crystal & space group & theory & reflectance (450 nm) [%] & reflectance (550 nm) [%] & reflectance (633 nm) [%] & reflectance (650 nm) [%] \\
\hline
Ca2PtAu3Ga4 & P-4m2, #115 & r²SCAN & 62 & 70 & 72 & 72 \\
Sr3In4Pb & Cmcm, #63 & r²SCAN & 63 & 59 & 56 & 56 \\
Ti4FeIr & P4/mmm, #123 & r²SCAN & 57 & 60 & 60 & 59 \\
RhPdCuSb & F-43m, #216 & r²SCAN & 35 & 43 & 51 & 50 \\
Mg4NiCu3 & P4/mmm & r²SCAN & 75 & 75 & 69 & 68 \\
Sc5CS4 & I4/mmm, #139 & r²SCAN & 20 & 25 & 25 & 26 \\
YNi4Pd & F-43m & r²SCAN & 58 & 61 & 62 & 63 \\